Calculated properties

- La6O12Os (R-3, rhombohedral): r2SCAN meta-GGA unit cell volume (hexagonal axes) 913.1 Å³, number of atoms in the cell 57, volume per atom 16.02 Å³
- ordered K2Sr2As0.5P0.5Bi (I4mm, tetragonal): r2SCAN+SOC unit cell volume 992.8 Å³, number of atoms in the cell 24
- cubic perovskite rubidium calcium hydride: PET-MAD-S 1.6 (machine-learned potential) unit cell volume (5 atoms) 92.06 Å³
- Ba3O2 (I4_1md, tetragonal): r2SCAN meta-GGA unit cell volume (20 atoms) 744.6 Å³
- LuScP2O8 (I-4m2): AM05 unit cell volume (Z = 2) 263.8 Å³
- Ge (germanium) (Cmcm, orthorhombic): MS-PBEl unit cell volume (4 atoms) 76.09 Å³
- Ca3VO4 (Cmmm): r2SCAN+U unit cell volume (Z = 2) 202.9 Å³
- zhangpeishanite (barium fluorochloride): BEEF-vdW unit cell volume 148.2 Å³, number of atoms in the cell 6